Mn-Ru-Sn compound MnRuSn4 (I422, no. 97) / r2SCAN meta-GGA / theoretical electronic band gap 0.00 eV
copper vanadium telluride CuVTe2 (P21/m, no. 11) / r2SCAN meta-GGA / ρλ figure of merit along the worst transport axis 262 ×10⁻¹⁶ Ω m² / current spin polarisation P 34 %
GaN(110) (F-43m) with a Nb3Si2(100) (P4/mbm) overlayer / r2SCAN+rVV10 with HSE06 band edges (remark: this method failed a lab check: a barrier's change between two metals on one substrate) / n-type barrier height 0.719 eV / p-type barrier height 2.28 eV
NaSbP2S6 (P21/c, no. 14) / r2SCAN meta-GGA / E_above_hull 0.0 meV atom⁻¹ / cohesion energy 3.34 eV/atom / mass per unit volume 2.86 g/cc / formation energy with SOC -0.526 eV/atom